Computed values

HSE06 predicts that Al₄Mg₃O₉ (space group Cmm2) has a unit cell volume of 1068 Å³ and a number of formula units Z of 6. r2SCAN+rVV10 gives CaSn3Ge4Te8 (space group Cm) a unit cell volume (Z = 2) of 938.2 Å³. r²SCAN predicts that Hg₂In₃K₃O₈ (space group P1̄) has a unit cell volume (Z = 1) of 251.7 Å³. PBE gives ordered NiS₀.₅Se₀.₅ (space group P6̄m2) a unit cell volume of 57.83 Å³ and a number of atoms in the cell of 4. r2SCAN0 gives Al₂O₇Si₂ (space group P2₁/c) a unit cell volume of 405.2 Å³, a number of atoms in the cell of 44 and a volume per atom of 9.210 Å³. PBEsol gives CuBS2 (space group I-42d) a unit cell volume of 220.2 Å³ and a number of atoms in the cell of 16. PBEsol gives Lu₄PdPt₃Si₄ (space group C2) (remark: doubtful: it relaxed to a cell whose proportions differ from the given one's by over 8%) a unit cell volume of 452.9 Å³ and a number of formula units Z of 2. HSE06 gives AgMg₄PdPt₂ (space group R3̄m) a unit cell volume (hexagonal axes) of 389.5 Å³ and a number of formula units Z of 3. HSE06 gives F₅H₃Na₂ (space group Cm) a unit cell volume of 236.4 Å³, a number of atoms in the cell of 20 and a volume per atom of 11.82 Å³. PET-OMAD-S (machine-learned potential) gives CdS (space group P63mc) a unit cell volume (16 atoms) of 395.9 Å³ and a volume per atom of 24.74 Å³. PBE gives B₂IrP₅Si (space group P1) a unit cell volume of 128.5 Å³ and a number of atoms in the cell of 9. r2SCAN+rVV10 predicts that H₈N₂S₂Sn₄ (space group C2/c) has a unit cell volume (64 atoms) of 1045 Å³ and a volume per atom of 16.33 Å³. r²SCAN predicts that PbTh (space group Fm3̄m) has a unit cell volume of 272.4 Å³ and a number of atoms in the cell of 8. PET-OMat-S (machine-learned potential) predicts that AlAuTi (space group P6₃/mmc) has a unit cell volume of 98.81 Å³ and a number of formula units Z of 2. r2SCAN+rVV10 predicts that Cs₂Mg₂S₃ (space group C2/m) has a unit cell volume of 408.5 Å³ and a number of formula units Z of 2. RPBE gives wüstite (FeO) a unit cell volume (8 atoms) of 83.05 Å³. PBEsol gives Ag2Cu5 (space group I4/mmm) a unit cell volume of 180.4 Å³ and a number of atoms in the cell of 14. PET-OMat-S (machine-learned potential) gives TiW (space group Cmmm) a unit cell volume (Z = 2) of 64.89 Å³. EAM (force field) predicts that CoCuAuNi2 (space group P4mm) has a unit cell volume of 125.0 Å³ and a number of atoms in the cell of 10. PBEsol gives Bi₂PS₃Sc₆ (space group C2/m) a unit cell volume of 482.3 Å³ and a number of atoms in the cell of 24. HSE06 predicts that ordered Mg₀.₄Zn₀.₆S (space group C2) has a unit cell volume (20 atoms) of 420.7 Å³ and a volume per atom of 21.03 Å³. LDA predicts that Ir₇V (space group Fm3̄m) has a unit cell volume of 433.8 Å³ and a number of formula units Z of 4. vdW-DF3-opt2 predicts that AgClSr (space group P4/nmm) has a unit cell volume of 150.8 Å³, a number of formula units Z of 2 and a volume per atom of 25.14 Å³. rev-vdW-DF2 predicts that chalcopyrite AlCuTe₂ has a unit cell volume (16 atoms) of 442.9 Å³ and a volume per atom of 27.68 Å³.